First-principles data

TlAgS in Pnma, holes; HSE06 + SOC; max. power factor/τ (Seebeck magnitude ≥ 100 μV/K, T = 300 K) 6.2 ×10¹⁰ W/(m K² s); max. power factor/τ (Seebeck magnitude ≥ 100 μV/K, T = 600 K) 24 ×10¹⁰ W/(m K² s)
CrCs3Cl7 in #14; r²SCAN+U+rVV10; theoretical bandgap energy 0.00 eV
Al2VTi3N2 in #156; DFT (r2SCAN); total magnetic moment per atom 0.00 μ_B/atom
orthorhombic SiAs2, Se dopant on an As site, Wyckoff site 4h, x = 0.05, y = 0.89, z = 0.5, growth conditions giving the lowest defect formation energy; r²SCAN+rVV10 with HSE06 band edges (remark: further charges may be stable); E_f(q = +1, E_F = E_VBM) 0.16 eV; E_f(q = -1, E_F = E_VBM) 3.02 eV
SnCsSe3 in #2, holes in the valence band; HSE06 + SOC; Seebeck coefficient (1e+18 cm⁻³ doping, 600 K) 724 μV/K; Seebeck coefficient (1e+19 cm⁻³ doping, 600 K) 525 μV/K; Seebeck coefficient (1e+20 cm⁻³ doping, 600 K) 328 μV/K; Seebeck coefficient (1e+21 cm⁻³ doping, 600 K) 141 μV/K
UK2Te3O12 in #166; DFT (r2SCAN); ⟨V_Bader⟩(K) 24.4 Å³; ⟨V_Bader⟩(U) 15.7 Å³; ⟨V_Bader⟩(Te) 9.1 Å³; ⟨V_Bader⟩(O) 16.3 Å³
In2SrTe2Se2 in #66; r²SCAN and r²SCAN+rVV10; low-frequency dielectric constant 14.4
Zn2AgMgBa in #44; DFT (r2SCAN); Ba 5p orbital occupancy per atom 6.0; Ba 5p-band center vs. E_F (occupied states) -13.84 eV; Ag 4d orbital occupancy per atom 9.9; Ag 4d-band center vs. E_F (occupied states) -5.19 eV; Zn 3d orbital occupancy per atom 10; Zn 3d-band center vs. E_F (occupied states) -7.36 eV